Compound & Space group & Functional & Computed band gap of the nonpolar reference structure [eV] \\
\hline
dittmarite-type NH4NiPO4·H2O & - & r2SCAN+U+rVV10 & 2.78 \\
Sn$_{2}$BaO$_{3}$ & C2 & r2SCAN & 1.04 \\
V$_{5}$O$_{12}$ & P1 & r2SCAN+U & 0.16 \\
Y4MnOSe6 & P6_3mc & r2SCAN & 0.54 \\
LiCl & P6$_{3}$mc & r2SCAN & 6.30 \\